| compound | symmetry | functional | result |
|---|---|---|---|
| SrRh2Ge4 | Pnma | r²SCAN | unit cell volume (28 atoms) 529.2 Å³ |
| TcBe16Sn8Ge7As32 | P-4 | r²SCAN | unit cell volume (64 atoms) 1344 Å³ |
| SrRuO3 | P2_1/m | MACE-MPA-0 (machine-learned potential) | unit cell volume 135.6 Å³; number of formula units Z 2; volume per atom 13.56 Å³ |
| Li2Zr2CoIrSn2 | P-4m2 | r²SCAN | unit cell volume (8 atoms) 129.0 Å³; volume per atom 16.13 Å³ |